{"formula": "MnCoNiZn", "sg": "F4̄3m, No. 216", "xc": "r2SCAN meta-GGA", "unit cell volume (Z = 4) [Å³]": 187.4}
{"formula": "VSi₂ (vanadium disilicide)", "sg": "I4/mmm, No. 139", "xc": "rMS-RPBEl", "unit cell volume [Å³]": 76.38, "number of atoms in the cell": 6}